We ran r2SCAN with HSE06 band edges on a substitutional antimony impurity at the tin site in SnHgCu2S4 [I-42m] and found that its (1+/0) donor level above the valence band is 0.68 eV and its (1+/0) donor level below the conduction band is 0.01 eV.
When Bi2Ba5OSe [P4/mmm] is calculated with MACE-MPA-0 (machine-learned potential), the volume is 39.1 A^3/atom.
When hexagonal GST225 (at T = 300 K) is calculated with r2SCAN+rVV10, the median vg of heat-carrying phonons along the direction of lowest κ is 0.89 km s⁻¹ and the median lifetime of heat-carrying phonons along the direction of lowest thermal conductivity is 11 ps.
We ran r²SCAN on ZnLaCa [I4mm] and found that its ab-plane electron-phonon resistivity at 300 K is 78.58 μΩ cm, its c-axis electron-phonon resistivity at 300 K is 316.3 μΩ cm, its electron-phonon coupling parameter is 0.682 and its 300 K electron mean free path is 2.378 nm.
We ran r2SCAN with HSE06 band edges on a substitutional aluminum impurity at the tin site in SnCuEr3S7 [P63] (at the defect's most favorable μ limit) (remark: further charges may be stable) and found that its defect formation energy with EF halfway between the VBM and CBM is 0.08 eV.
We ran r2SCAN+rVV10 on tetragonal SrS2 (112) deposited on cubic BaSnO3 (110) and found that its W_sep is 1.68 J/m², its d_min (film–substrate) is 2.57 Å and its interfacial dipole energy is -0.478 eV.
We ran r²SCAN on ZnAu4Sc2Y [R-3m] and found that its interband contribution to ε2 at 3 eV is 8.5 and its interband contribution to ε2 at 5 eV is 8.0.
When Pbam PbZrO3(001), distorted by relaxation, on Fm-3m Al(100) is calculated with r2SCAN+rVV10 (remark: carriers leaked into the film; it rests on a soft mode; an idealized interface; this method failed its lab check), the inverse interface capacitance (electronic and ionic response) is 0.1 m²/F and the added EOT (electronic + ionic response) is 0.0 Å.